Task: estimate the r2SCAN+rVV10 result for orthorhombic Mn2SnTe4 (Pnma).
Answer: Te 5s-band center vs. E_F (occupied states) -11.46 eV, occupation n_5p per Te atom 4.6 and Te 5p-band center vs. E_F (occupied states) -2.92 eV

Task: estimate the r2SCAN result for hexagonal Zr4InC2As (P-6m2).
Answer: C 2p-band center vs. E_F (occupied states) -3.02 eV, occupation n_4s per As atom 1.5, As 4s-band center vs. E_F (occupied states) -10.83 eV, occupation n_4p per As atom 3.7 and As 4p-band center vs. E_F (occupied states) -2.81 eV

Q: What does r2SCAN give for Ni2InSe3 (P-3m1)?
A: The Se 4p-band center vs. E_F (occupied states) is -3.81 eV.

Q: What does r2SCAN+rVV10 give for BaInSe2 (P21/c)?
A: The Se 4p-band center vs. E_F (occupied states) is -2.97 eV.

Q: What does r2SCAN give for LuPdAs (P-62m)?
A: The As 4s-band center vs. E_F (occupied states) is -12.14 eV, the occupation n_4p per As atom is 3.8 and the As 4p-band center vs. E_F (occupied states) is -4.15 eV.

Task: estimate the r2SCAN result for hexagonal Sc4CuC2Bi (P-6m2).
Answer: Bi 6s-band center vs. E_F (occupied states) -11.42 eV, occupation n_6p per Bi atom 3.6 and Bi 6p-band center vs. E_F (occupied states) -3.20 eV

Q: What does r2SCAN give for rhombohedral Rh3InSnSe2 (R-3m)?
A: The Sn 5s-band center vs. E_F (occupied states) is -7.71 eV, the occupation n_5p per Sn atom is 2.3, the Sn 5p-band center vs. E_F (occupied states) is -3.59 eV, the occupation n_4p per Se atom is 4.2 and the Se 4p-band center vs. E_F (occupied states) is -4.48 eV.

Q: What does r2SCAN+rVV10 give for La2PS (R-3m)?
A: The S 3p-band center vs. E_F (occupied states) is -4.40 eV.

Task: estimate the r2SCAN+rVV10 result for monoclinic La6Bi2SbSe3 (C2/m).
Answer: Se 4p-band center vs. E_F (occupied states) -4.32 eV

Task: estimate the r2SCAN+rVV10 result for orthorhombic Ba2GaSb2 (Ibam).
Answer: Sb 5s-band center vs. E_F (occupied states) -9.22 eV, occupation n_5p per Sb atom 4.3 and Sb 5p-band center vs. E_F (occupied states) -2.32 eV

Task: estimate the r2SCAN+rVV10 result for monoclinic CaLa5Sb6 (C2/m).
Answer: Sb 5p-band center vs. E_F (occupied states) -1.19 eV

Task: estimate the r2SCAN result for orthorhombic AgCrTaS4 (Imma).
Answer: S 3p-band center vs. E_F (occupied states) -4.32 eV